Computed values

Ba3SrNb2O9 in P63/m | DFT-r2SCAN | Frohlich constant for electrons 5.28 | electron polaron binding energy 293 meV | mean energy of the longitudinal polar phonons 51 meV
perovskite-type SmRh3B | HISS | DOS near EF (about ±0.4 eV) 0.921 states/eV per atom | spin polarisation of the electronic states near the Fermi level 93.97 % | maximum spin magnetic moment on a single atom 5.254 μB
YRuIrB2 in I-4m2 | DFT-r2SCAN | volume 14 Å3/atom
cubic AgCl(110) contacted by trigonal TiSe2(0001) | r2SCAN+rVV10 with HSE06 band edges (remark: this method failed a lab check: a barrier's change between two metals on one substrate) | barrier height ΦBn 1.60 eV | barrier height ΦBp 0.755 eV
WRe16OsAs42 in Cm | r2SCAN+rVV10 | enthalpy of formation -0.1 eV per atom
Zn2EuSb2 in P-3m1 | DFT-HSE06 | DOS near EF (about ±0.2 eV) 0.026 states/eV per atom | spin polarisation of the electronic states near the Fermi level 57.60 % | maximum spin magnetic moment on a single atom 6.717 μB
Cu2As2O7 in C2/m | r2SCAN+U | modulus of the arsenic nuclear quadrupole coupling e²Qq/h 112 MHz | highest ν_NQR(As) 56.2 MHz
film of Mg0.5Zn0.5O0.73N0.18 on 4H-SiC | DFT-r2SCAN (remark: a learned potential made the glass) | gate dielectric density 4.023 g/cm³ | gate dielectric optical permittivity ε_opt 3.983
Y3Mg4Au4 in Immm | DFT-r2SCAN | bare intraband plasma frequency ħω_p 4.08 eV | unscreened plasma energy (minimum over polarisation directions) 3.59 eV | lowest volume plasmon energy Ep 11.41 eV | plasmonic quality factor −ε1/ε2 at 633 nm 0.56 | absorptance averaged over the solar spectrum in the opaque limit 33 % | luminous transmittance of a 10 nm thick film 29 %
ErHCl in R-3m | r2SCAN+rVV10 | pressure coefficient of the highest-frequency mode 8.6 cm-1/GPa | Grüneisen parameter of the highest-frequency mode 0.24 | lowest mode Grüneisen parameter γi, excluding modes below 50 cm-1 0.23 | incompressibility 33 GPa
Ti6IrSb in Pm-3 | DFT-r2SCAN | number of 5p electrons per antimony atom in filled states 3.8 | Sb 5p-band center vs. EF (occupied states) -4.13 eV
Y2RuGa3 in R-3m | DFT-r2SCAN | elastic constant C11 171 GPa | elastic constant C12 73.3 GPa | elastic constant C13 72.9 GPa | elastic constant C33 202 GPa | elastic constant C44 74.8 GPa | elastic constant C14 3.5 GPa
CuMgVO4 in Cmcm, Fe on Mg's site | r2SCAN with HSE06 band edges | no-phonon line energy for electron trapping by the defect in charge state +1 1.47 eV | reorganisation energy λ for electron capture by a centre of charge +1 0.33 eV | avg. phonon energy (e⁻ capture at q = +1) 71 meV | lower bound on the HR factor for electron capture at charge +1 4.6 | classical barrier for nonradiative electron capture in the +1 charge state 0.98 eV | emission peak energy for radiative electron capture in charge state +1 1.14 eV
Nb5CrMn4 in P4/mmm | DFT-r2SCAN (remark: metallic, and in good metals electrons carry most of the heat) | B/G ratio 2.23 | vl 6.40 km s⁻¹ | transverse speed of sound 3.39 km s⁻¹ | average acoustic velocity 3.79 km s⁻¹ | Debye characteristic temperature 464 K | theoretical minimum κL 1.2 W/mK
Mg4CrRh5 in P4/mmm | r2SCAN + SOC | magnetic anisotropy energy (MAE) 0.25 meV per magnetic atom
C10H16N8O3 in I41 | r2SCAN+rVV10 | number of 2p electrons per nitrogen atom in filled states 3.6 | DOS-weighted average of E − E_VBM over occupied N 2p states -5.26 eV
ordered Cd0.75Zn0.25S in P-43m, cadmium-on-zinc antisite (Cd_{Zn}), at the chemical potential limit most favorable to the defect | r2SCAN with HSE06 band edges | defect formation enthalpy with the Fermi energy at midgap -0.02 eV
yttrium oxytelluride in I4/mmm, oxygen-on-tellurium antisite (O_{Te}) | r2SCAN with HSE06 band edges | (2+/0) thermodynamic transition level above the valence band edge 0.26 eV | (2+/0) thermodynamic transition level below the conduction band edge 1.39 eV
ordered Cd0.2Hg0.6Zn0.2S in R3m | PET-OMat-S (machine-learned potential) | lowest optical phonon frequency at Γ (imaginary shown as negative) 21.47 cm⁻¹ | average κL at 300 K 1.109 W/mK | κL perpendicular to c at 300 K 1.248 W/mK | isotropic average of the lattice thermal conductivity tensor at 300 K in the absence of isotopic disorder 1.117 W/mK
WC-type niobium nitride in P-6m2, dilute solid solution of aluminum | DFT-r2SCAN (remark: it replaces Nb) | enthalpy of dissolution per solute atom at saturation 3.39 eV | ΔV -3.0 Å³ per solute atom
ordered Hg0.4Cd0.4Zn0.2Te(100) surface in I-4m2, Hg2Cd2ZnTe5 termination above Hg2Cd2ZnTe5, from the bulk band edges | DFT-HSE06 | surface electron affinity 4.6 eV
Sr2GeS4 in P21/m, holes in the valence band | r2SCAN + SOC | Seebeck coefficient at 300 K and a carrier concentration of 1e+18 cm⁻³ 556 uV/K | Seebeck coefficient at 300 K and a carrier concentration of 1e+19 cm⁻³ 360 uV/K | Seebeck coefficient at 300 K and a carrier concentration of 1e+20 cm⁻³ 179 uV/K | Seebeck coefficient at 300 K and a carrier concentration of 1e+21 cm⁻³ 38 uV/K
In4AuSb5 in I-4, constrained to the In4GaSb5 lattice | DFT-r2SCAN | mean nearest-neighbor separation 2.751 Å | average distance from the Au site to its 4 nearest neighbors 2.667 Å
kesterite copper zinc germanium selenide | DFT-r2SCAN | elastic constant C11 93.5 GPa | elastic constant C12 54.6 GPa | elastic constant C13 55.4 GPa | elastic constant C33 93.1 GPa | elastic constant C44 42.0 GPa | elastic constant C66 42.4 GPa